DFT results

Sr4Fe6O13 (Iba2) / HSE06 / unit cell volume: 1164 Å³ / number of formula units Z: 4
MgScZr2C (P4/mmm) / LDA / unit cell volume (Z = 1): 92.34 Å³
Ba2Pb2ZrO6 (R-3) / r²SCAN / cell volume V (hexagonal axes): 705.2 Å³ / number of formula units Z: 3 / volume per atom: 21.37 Å³
BiSbS3 (R3m) / r²SCAN+rVV10 / unit cell volume (hexagonal axes, Z = 3): 378.6 Å³
Hf2MoTl (P4/mmm) / r²SCAN / unit cell volume (Z = 1): 80.52 Å³
GdMn2Si2 (I4/mmm) / r²SCAN / cell volume V: 160.6 Å³ / number of atoms in the cell: 10
BaAu2Ga2 (I4/mmm) / r²SCAN+rVV10 / unit cell volume: 227.2 Å³ / number of atoms in the cell: 10
BaLaSn2O6 (P4/mmm) / r²SCAN / cell volume (Z = 1): 146.5 Å³
V3PdN (Cmcm) / r²SCAN / unit cell volume (Z = 4): 241.6 Å³ / volume per atom: 12.08 Å³
Tl2CdGeTe4 (I-42m) / r²SCAN+rVV10 / unit cell volume: 506.2 Å³ / number of atoms in the cell: 16 / volume per atom: 31.64 Å³
ScInN2 (R-3m) / rev-vdW-DF2 / unit cell volume (hexagonal axes): 292.9 Å³ / number of formula units Z: 6
YBiV2O8 (I-4m2) / r²SCAN / unit cell volume (Z = 2): 331.7 Å³
PrDyYb2S6 (P21/m) / r²SCAN+rVV10 / volume of the unit cell: 461.0 Å³ / number of atoms in the cell: 20 / volume per atom: 23.05 Å³
SrLaAlO4 (I4mm) / r²SCAN+rVV10 / unit cell volume: 176.1 Å³ / number of formula units Z: 2
SrCaTi2O6 (Pmm2) / GGA-PBE / volume of the unit cell: 122.9 Å³ / number of formula units Z: 1 / volume per atom: 12.29 Å³
ZrTiNb (Pm) / r²SCAN / conventional cell volume (6 atoms): 116.9 Å³
MgZn3Se4 (P-4m2) / HSE06 / unit-cell volume (8 atoms): 191.1 Å³ / volume per atom: 23.89 Å³
RuGa2 (Fddd) / r²SCAN+D4 / unit cell volume (Z = 8): 332.4 Å³ / volume per atom: 13.85 Å³
MoSnS4 (Cmmm) / MACE-MPA-0 (machine-learned potential) / unit cell volume (12 atoms): 259.0 Å³
Y11Ni60C6 (Im-3m) / r²SCAN / unit-cell volume: 1897 Å³ / number of formula units Z: 2
MoAsI (R3m) / LDA / unit cell volume (hexagonal axes): 190.7 Å³ / number of formula units Z: 3
Sr3Au2Te2 (R-3m) / GGA-PBE / conventional cell volume (hexagonal axes): 1390 Å³ / number of formula units Z: 6 / volume per atom: 33.10 Å³
FeCo3Ni3 (I4mm) / LDA / volume of the unit cell (14 atoms): 141.6 Å³ / volume per atom: 10.11 Å³
CsInSeTe (Fmmm) / GGA-PBEsol / unit cell volume: 1134 Å³ / number of formula units Z: 8
GdIn (Pm-3m) / r²SCAN / unit-cell volume (2 atoms): 54.38 Å³ / volume per atom: 27.19 Å³
YZr4O3N3I4 (Pmm2) / r²SCAN+rVV10 / cell volume: 326.7 Å³ / number of atoms in the cell: 15 / volume per atom: 21.78 Å³
ScTi2Fe3 (P4/mmm) / GGA-PBEsol / volume of the unit cell: 78.22 Å³ / number of atoms in the cell: 6 / volume per atom: 13.04 Å³
AcO (R3m) / r²SCAN+rVV10 / unit cell volume (hexagonal axes): 2617 Å³ / number of atoms in the cell: 114
TiNbMo3Al3 (Pmm2) / r²SCAN / unit-cell volume: 125.7 Å³ / number of atoms in the cell: 8
zincospiroffite (Zn2Te3O8) / GGA-PBEsol / cell volume V (52 atoms): 754.5 Å³ / volume per atom: 14.51 Å³
NiAl (P213) / PET-OMAD-S (machine-learned potential) / cell volume (8 atoms): 95.96 Å³
AlGaAs2 (P3m1) / LDA / unit cell volume: 89.19 Å³ / number of formula units Z: 1 / volume per atom: 22.30 Å³